When CdCl6Hf (P-31c) is calculated with r2SCAN+rVV10, the mean atoms-in-molecules (AIM) charge on Cd is 1.23 e, the mean atoms-in-molecules (AIM) charge on Hf is 2.51 e and the mean atoms-in-molecules (AIM) charge on Cl is -0.62 e.
When Ag2MgZr (Fm-3m) is calculated with r2SCAN, the mean atoms-in-molecules (AIM) charge on Mg is 1.55 e, the mean atoms-in-molecules (AIM) charge on Zr is 1.46 e and the mean atoms-in-molecules (AIM) charge on Ag is -1.51 e.
When CaYPd2Si4 (Amm2) is calculated with r2SCAN, the mean atoms-in-molecules (AIM) charge on Ca is 1.40 e, the mean atoms-in-molecules (AIM) charge on Y is 1.74 e, the mean atoms-in-molecules (AIM) charge on Pd is -1.32 e and the mean atoms-in-molecules (AIM) charge on Si is -0.12 e.
When Au4GaAl (P4/mmm) is calculated with r2SCAN, the mean atoms-in-molecules (AIM) charge on Au is -0.65 e, the mean atoms-in-molecules (AIM) charge on Ga is 0.72 e and the mean atoms-in-molecules (AIM) charge on Al is 1.89 e.
We ran r2SCAN on HfIn2Ni4Zr (P-6m2) and found that its mean atoms-in-molecules (AIM) charge on Hf is 1.63 e, its mean atoms-in-molecules (AIM) charge on Zr is 1.60 e, its mean atoms-in-molecules (AIM) charge on Ni is -0.84 e and its mean atoms-in-molecules (AIM) charge on In is 0.08 e.
We ran r2SCAN+rVV10 on BaBi2Se4 (Cmcm) and found that its mean atoms-in-molecules (AIM) charge on Ba is 1.46 e, its mean atoms-in-molecules (AIM) charge on Bi is 1.19 e and its mean atoms-in-molecules (AIM) charge on Se is -0.96 e.
We ran r2SCAN on As4Ni3PdTiZr2 (Pm) and found that its mean atoms-in-molecules (AIM) charge on Zr is 1.61 e, its mean atoms-in-molecules (AIM) charge on Ti is 1.45 e, its mean atoms-in-molecules (AIM) charge on Ni is -0.14 e, its mean atoms-in-molecules (AIM) charge on Pd is -0.62 e and its mean atoms-in-molecules (AIM) charge on As is -0.91 e.
We ran r2SCAN on Al21Pd8 (I41/a) and found that its mean atoms-in-molecules (AIM) charge on Pd is -3.55 e and its mean atoms-in-molecules (AIM) charge on Al is 1.35 e.
We ran r2SCAN on Ga3RhY2 (Cm) and found that its mean atoms-in-molecules (AIM) charge on Y is 1.65 e, its mean atoms-in-molecules (AIM) charge on Rh is -1.49 e and its mean atoms-in-molecules (AIM) charge on Ga is -0.60 e.
When GaSBr7 (Pc) is calculated with r2SCAN+rVV10, the mean atoms-in-molecules (AIM) charge on Ga is 1.40 e, the mean atoms-in-molecules (AIM) charge on S is 0.36 e and the mean atoms-in-molecules (AIM) charge on Br is -0.25 e.
When C13H8Br2INO (P-1) is calculated with r2SCAN+rVV10, the mean atoms-in-molecules (AIM) charge on C is 0.11 e, the mean atoms-in-molecules (AIM) charge on H is 0.15 e, the mean atoms-in-molecules (AIM) charge on O is -1.21 e, the mean atoms-in-molecules (AIM) charge on N is -1.34 e, the mean atoms-in-molecules (AIM) charge on I is 0.13 e and the mean atoms-in-molecules (AIM) charge on Br is -0.08 e.
We ran r2SCAN on Au2Ca8Rh (C2/m) and found that its mean atoms-in-molecules (AIM) charge on Ca is 1.16 e, its mean atoms-in-molecules (AIM) charge on Rh is -3.53 e and its mean atoms-in-molecules (AIM) charge on Au is -2.88 e.
We ran r2SCAN on Fe2GePd8 (C2/m) and found that its mean atoms-in-molecules (AIM) charge on Fe is 0.82 e, its mean atoms-in-molecules (AIM) charge on Pd is -0.26 e and its mean atoms-in-molecules (AIM) charge on Ge is 0.46 e.
We ran r2SCAN on NdMn2Ge2 (I4/mmm) and found that its mean atoms-in-molecules (AIM) charge on Nd is 1.53 e, its mean atoms-in-molecules (AIM) charge on Mn is 0.43 e and its mean atoms-in-molecules (AIM) charge on Ge is -1.19 e.
When SrMgV(PO4)2 (P-1) is calculated with r2SCAN+U, the mean atoms-in-molecules (AIM) charge on Sr is 1.71 e, the mean atoms-in-molecules (AIM) charge on Mg is 1.78 e, the mean atoms-in-molecules (AIM) charge on V is 1.55 e, the mean atoms-in-molecules (AIM) charge on P is 3.87 e and the mean atoms-in-molecules (AIM) charge on O is -1.60 e.
When C13H17BrClNO2 (P21) is calculated with r2SCAN+rVV10, the mean atoms-in-molecules (AIM) charge on C is 0.24 e, the mean atoms-in-molecules (AIM) charge on H is 0.05 e, the mean atoms-in-molecules (AIM) charge on O is -1.07 e, the mean atoms-in-molecules (AIM) charge on N is -1.30 e, the mean atoms-in-molecules (AIM) charge on Br is -0.18 e and the mean atoms-in-molecules (AIM) charge on Cl is -0.32 e.